Simulation summary

[r2SCAN] monoclinic Y2Fe2CP2 in C2/m: states at the Fermi level per eV per atom of its element (Y 4d) = 0.51, states at the Fermi level per eV per atom of its element (Fe 3d) = 0.84, states at the Fermi level per eV per atom of its element (C 2p) = 0.13, states at the Fermi level per eV per atom of its element (P 3p) = 0.18
[r2SCAN] orthorhombic Ca2RhZn2 in Immm: bulk modulus = 55 GPa